Simulation summary

r2SCAN+rVV10 predicts that a HfO₂(010) [Pbca]/cubic Mo(100) stack (remark: an idealized interface; this method failed its lab check) has an inverse interface capacitance with relaxed ions of -0.8 m²/F and an added equivalent oxide thickness with relaxed ions of -0.3 Å.
r2SCAN+rVV10 gives an orthorhombic PbZrO₃(001) (distorted by relaxation)/cubic NiAl(110) stack (remark: it rests on a soft mode; an idealized interface; this method failed its lab check) an inverse interface capacitance with relaxed ions of 0.5 m²/F and an added equivalent oxide thickness with relaxed ions of 0.2 Å.
r2SCAN+rVV10 predicts that a cubic BaF₂(111)/1L MoS₂ stack (remark: an idealized interface; this method failed its lab check) has an inverse interface capacitance with relaxed ions of 6.2 m²/F and an added equivalent oxide thickness with relaxed ions of 2.2 Å.
r2SCAN+rVV10 predicts that an orthorhombic CaZrO₃(010)/cubic CoSi₂(110) stack (remark: it rests on a soft mode; an idealized interface; this method failed its lab check) has an inverse interface capacitance with relaxed ions of -0.4 m²/F and an added equivalent oxide thickness with relaxed ions of -0.1 Å.